Computed values

[PBEsol, harmonic, at constant volume] orthorhombic titanium tungsten nickel boride TiW2NiB3 (space group Cmcm): harmonic Cv(298 K) from PBEsol = 130.9 J/(mol K)
[PBEsol, harmonic, at constant volume] HoAuPb (space group F-43m): harmonic Cv(298 K) from PBEsol = 73.5 J/(mol K)
[PBEsol, harmonic, at constant volume] orthorhombic promethium tin selenide Pm3SnSe2 (space group Immm): harmonic Cv(298 K) from PBEsol = 145.2 J/(mol K)
[PBEsol, harmonic, at constant volume] monoclinic palladium platinum phosphide PdPtP4 (space group P21/c): harmonic Cv(298 K) from PBEsol = 124.8 J/(mol K)
[PBEsol, harmonic, at constant volume] RbAc2CuTeSe3 (space group Cmcm): harmonic Cv(298 K) from PBEsol = 195.2 J/(mol K)
[PBEsol, harmonic, at constant volume] tetragonal lithium osmium silicide Li2OsSi (space group P4/nmm): harmonic Cv(298 K) from PBEsol = 82.8 J/(mol K)
[PBEsol, harmonic, at constant volume] hexagonal rubidium cadmium phosphide RbCdP (space group P-6m2), element: Rb: harmonic Cv(298 K) from PBEsol = 71.4 J/(mol K)
[PBEsol, harmonic, at constant volume] tetragonal ThSbN (space group P4/nmm): harmonic Cv(298 K) from PBEsol = 66.3 J/(mol K)
[PBEsol, harmonic, at constant volume] hexagonal hafnium rhodium antimonide HfRhSb (space group P63mc), element: Sb: harmonic Cv(298 K) from PBEsol = 71.7 J/(mol K)
[PBEsol, harmonic, at constant volume] Ir2BeGe2 (space group P-3m1), element: Ge: harmonic Cv(298 K) from PBEsol = 115.0 J/(mol K)
[PBEsol, harmonic, at constant volume] NbRh (space group P4/mmm): harmonic Cv(298 K) from PBEsol = 47.4 J/(mol K)
[PBEsol, harmonic, at constant volume] tetragonal cesium lithium cadmium selenide CsLi3Cd2Se4 (space group I-4m2): harmonic Cv(298 K) from PBEsol = 233 J/(mol K)